First-principles data

1. Lu6RuO12 [R-3]: r²SCAN crystal density 9.31 g cm⁻³
2. monoclinic potassium hexabromotellurate(IV): r²SCAN+rVV10 B/G 2.63, P-wave velocity V_P 2.42 km/s, transverse elastic wave velocity v_t 1.22 km/s, average speed of sound 1.37 km/s, Debye temperature 127 K, minimum lattice contribution to the thermal conductivity 0.26 W m⁻¹ K⁻¹
3. Cd2MnTe3 [P3m1], temperature: 300, mass of: Mn, mass: 112.4: Boltzmann equation in the hybrid HSE06, with Mn's mass set to 112.4 average fractional linewidth Γ/ω at room temperature from the HSE06 phonon BTE with a fictitious mass for one atomic species 1.98 %, wave-like tunneling fraction of κ_L at room temperature from the HSE06 Boltzmann transport equation with one element's atomic mass altered 1.44 %, four-phonon scattering fraction for heat-carrying phonons at room temperature (BTE, HSE06, one element's mass changed) 25.1 %, MFP above which phonons carry half of the heat at room temperature (HSE06 Boltzmann transport, mass of one element altered) 158.7 nm
4. Fe2V3Sb(PO4)6 [P1]: r²SCAN+U convex hull distance ΔE_hull 31 meV per atom, crystal density 3.58 g cm⁻³, heat of formation with spin-orbit effects included -2.341 eV per atom
5. non-crystalline Si71H29 (mass density 2.056 g cm⁻³): r²SCAN+rVV10 (remark: a learned potential made the glass) scalar pressure P 2.8 GPa
6. In3AlN4 [Cm], interstitial N, in equilibrium with the phases into which the crystal would decompose: r²SCAN with HSE06 band edges defect formation energy of the 0 charge state for E_F at the valence band edge 2.96 eV
7. LuYTe3 [C2]: r²SCAN+rVV10 volume per atom 33.6 Å³ per atom
8. ZnGa2SiN4 [Pc]: r²SCAN volume per atom 10.8 Å³ per atom
9. non-crystalline Si7Sb52Te25S16 (at.%): r²SCAN with HSE06's shift (remark: a learned potential made the glass) refractive index at 1550 nm 4.699
10. Cs2Li2TiO4 [P-1]: r²SCAN low-frequency dielectric constant 9.7
11. SrAlSiH [P3m1], (11-20) surface, film 4.2 angstroms in thickness: r²SCAN+D3(BJ) surface electron affinity χ 3.12 eV
12. RhAsP [P21]: r²SCAN convex hull distance ΔE_hull 12 meV per atom, cohesive energy per atom 4.54 eV per atom, crystal density 7.11 g cm⁻³